Simulation summary

* non-crystalline hafnium aluminum silicon zirconium oxide (Al/(Hf+Al+Si+Zr) = 0.31, Si/(Hf+Al+Si+Zr) = 0.26, Zr/(Hf+Al+Si+Zr) = 0.08): r2SCAN+rVV10 (remark: a learned potential made the glass) high-frequency dielectric constant ε_∞ 3.30, ε_static 10.8